Calculated properties

WMoSSe<sub>3</sub> (No. 156) / GFN1-xTB (tight binding) / unit-cell volume: 112.5 Å³ / number of formula units Z: 1
BaSrHf2O6 (P4/mmm, tetragonal) / CHGNet 0.3.0+D3(BJ) (machine-learned potential) / unit-cell volume: 143.2 Å³ / number of formula units Z: 1
magnesium aluminum selenide (MgAl<sub>2</sub>Se<sub>4</sub>) (No. 166) / r2SCAN+rVV10 / unit-cell volume (hexagonal axes): 503.2 Å³ / number of atoms in the cell: 21
1T-tantalum ditelluride (No. 164) / rVV10 / unit-cell volume (Z = 1): 85.26 Å³
Mo-Co compound Mo<sub>5</sub>Co (No. 12) / r²SCAN / unit-cell volume: 178.8 Å³ / number of atoms in the cell: 12
indium gallium selenide (InGaSe<sub>2</sub>) (No. 160) / PBEsol+D3 / unit-cell volume (hexagonal axes): 306.6 Å³ / number of formula units Z: 3
Cd<sub>4</sub>SeSPo<sub>2</sub> (No. 39) / HSE06 / unit-cell volume: 1035 Å³ / number of atoms in the cell: 32 / volume per atom: 32.34 Å³
PdSi (P213) / SevenNet-0 (machine-learned potential) / unit-cell volume (8 atoms): 115.5 Å³ / volume per atom: 14.44 Å³
ZrSiC<sub>2</sub> (No. 156) / PBEsol / unit-cell volume (Z = 1): 52.55 Å³ / volume per atom: 13.14 Å³
Sr-Mg-Bi compound SrMgBi (No. 139) / SOGGA / unit-cell volume (Z = 4): 362.7 Å³
AgGaGeSe4 (I-4) / r2SCAN+rVV10 / unit-cell volume (14 atoms): 347.6 Å³
Zn<sub>4</sub>P<sub>6</sub>N<sub>12</sub>O (No. 217) / BEEF-vdW / unit-cell volume: 531.4 Å³ / number of atoms in the cell: 46
Al<sub>2</sub>BP<sub>3</sub> (No. 119) / LDA / unit-cell volume (12 atoms): 203.3 Å³
breithauptite (NiSb) (P63/mmc) / rSCAN / unit-cell volume: 68.38 Å³ / number of atoms in the cell: 4 / volume per atom: 17.09 Å³
cubic rubidium calcium fluoride / BEEF-vdW / unit-cell volume: 94.95 Å³ / number of formula units Z: 1
lanthanum nitride (La<sub>2</sub>N) (No. 186) / PBEsol / unit-cell volume: 150.9 Å³ / number of formula units Z: 2 / volume per atom: 25.16 Å³
SnSiO<sub>4</sub> (No. 164) / SevenNet-0 (machine-learned potential) / unit-cell volume: 269.9 Å³ / number of atoms in the cell: 12 / volume per atom: 22.50 Å³
strontium platinum germanide (SrPt<sub>2</sub>Ge) (No. 194) / PET-MAD-S 1.6 (machine-learned potential) / unit-cell volume (8 atoms): 176.6 Å³
Ba-Mg-Ni compound BaMg<sub>5</sub>Ni<sub>2</sub> (No. 12) / PBEsol / unit-cell volume: 351.2 Å³ / number of formula units Z: 2
Pt-Li compound Pt<sub>5</sub>Li (No. 123) / r²SCAN / unit-cell volume (Z = 1): 88.39 Å³ / volume per atom: 14.73 Å³
rock salt scandium antimonide / r²SCAN / unit-cell volume: 203.5 Å³ / number of formula units Z: 4
Sr<sub>6</sub>PN<sub>2</sub>Cl<sub>3</sub> (No. 12) / r2SCAN+rVV10 / unit-cell volume: 598.8 Å³ / number of atoms in the cell: 24 / volume per atom: 24.95 Å³
C<sub>3</sub>PO<sub>3</sub>N<sub>3</sub> (No. 160) / r2SCAN+D4 / unit-cell volume (hexagonal axes): 467.7 Å³ / number of formula units Z: 3 / volume per atom: 15.59 Å³
lanthanum diselenide (No. 12) / HSE06 / unit-cell volume (12 atoms): 354.9 Å³
Hg<sub>3</sub>MgS<sub>3</sub>Se (No. 6) / r²SCAN / unit-cell volume: 208.8 Å³ / number of formula units Z: 1
HfUN2 (P4/mmm) / LDA / unit-cell volume: 49.56 Å³ / number of formula units Z: 1
titanium germanide (Ti<sub>5</sub>Ge<sub>3</sub>) (No. 193) / PBEsol / unit-cell volume (16 atoms): 250.6 Å³ / volume per atom: 15.66 Å³
LaPt2AlSi (I4mm) / PBE / unit-cell volume (Z = 2): 193.1 Å³ / volume per atom: 19.31 Å³
C<sub>18</sub>H<sub>13</sub>ClN<sub>2</sub>O (No. 2) / r2SCAN+rVV10 / unit-cell volume: 706.3 Å³ / number of formula units Z: 2
strontium magnesium cadmium nitride (SrMgCdN<sub>2</sub>) (No. 107) / r²SCAN / unit-cell volume (Z = 2): 173.6 Å³
La<sub>2</sub>Ti<sub>2</sub>O<sub>5</sub>S<sub>2</sub> (No. 139) / r²SCAN / unit-cell volume: 356.0 Å³ / number of atoms in the cell: 22
FeThI<sub>5</sub>Cl (No. 1) / r2SCAN+U / unit-cell volume: 347.9 Å³ / number of formula units Z: 1 / volume per atom: 43.49 Å³